Formula, Space group, Theory, Remark, Result
Sn₂PbSeTe₂, "P3m1, trigonal", PBEsol, -, cell volume V 181.0 Å³; number of atoms in the cell 6
CoHfF6, R-3, OFR2, doubtful: the cell isn't fully relaxed, volume of the conventional unit cell (hexagonal axes) 331.2 Å³; number of formula units Z 3
Mo₂N, "R-3m, rhombohedral", MACE-MPA-0 (machine-learned potential), -, cell volume V (hexagonal axes) 106.7 Å³; number of atoms in the cell 9; volume per atom 11.86 Å³
Ta2VC3, C2/c, PET-OMat-S (machine-learned potential), -, unit-cell volume (Z = 4) 255.2 Å³
Sr₂Au₂AsSb, "P-6m2, hexagonal", MACE-MPA-0 (machine-learned potential), -, cell volume V 162.5 Å³; number of atoms in the cell 6; volume per atom 27.08 Å³
Na₂Sb₄O₁₁, "R-3c, rhombohedral", PBEsol, -, conventional cell volume (hexagonal axes) 1224 Å³; number of atoms in the cell 102
BiSbIn₂O₆, "Pmn2₁, orthorhombic", optB88-vdW, -, unit cell volume 285.6 Å³; number of atoms in the cell 20
haydeeite (Cu₃Mg(OH)₆Cl₂), -, r2SCAN, -, unit cell volume (18 atoms) 193.0 Å³
K₂LiPSe₄, "Fddd, orthorhombic", r2SCAN+rVV10, -, conventional cell volume (64 atoms) 1857 Å³
LiTa₂NbO₈, "C2, monoclinic", r2SCAN, -, unit cell volume 550.3 Å³; number of atoms in the cell 48; volume per atom 11.46 Å³
Al2In3GaN2As4, Cm, PBEsol, -, volume of the conventional unit cell 492.8 Å³; number of formula units Z 2
Ga₄AlAs₂Bi₃, "Imm2, orthorhombic", PBEsol, -, unit cell volume 556.2 Å³; number of formula units Z 2; volume per atom 27.81 Å³
EuIBr, "P3m1, trigonal", r2SCAN+rVV10, -, volume of the conventional unit cell (Z = 1) 117.5 Å³
rock-salt ThN, "Fm-3m, cubic", r2SCAN, -, unit cell volume 138.2 Å³; number of atoms in the cell 8; volume per atom 17.27 Å³
Pt₃Au₂, "P-3m1, trigonal", LDA, -, unit cell volume (5 atoms) 77.70 Å³; volume per atom 15.54 Å³
β-PtAl, -, LAK, -, cell volume V (Z = 1) 29.27 Å³